## Li2CePaSe4 [P2/m]
DFT-r2SCAN results
magnitude of the Ce spin magnetic moment with spin-orbit coupling: 1.10 μ_B
magnitude of the Pa spin magnetic moment with spin-orbit coupling: 1.21 μ_B
total ms (with SOC): 2.87 μB per formula unit

## amorphous Ni76P24
DFT-r2SCAN results
remark: a learned potential made the glass
specific heat capacity in the harmonic approximation at 100 K: 0.241 kJ/(kg K)
specific heat capacity in the harmonic approximation at 150 K: 0.331 kJ/(kg K)
specific heat capacity in the harmonic approximation at 200 K: 0.382 kJ/(kg K)
specific heat capacity in the harmonic approximation at 250 K: 0.412 kJ/(kg K)
specific heat capacity in the harmonic approximation at 300 K: 0.430 kJ/(kg K)
specific heat capacity in the harmonic approximation at 400 K: 0.450 kJ/(kg K)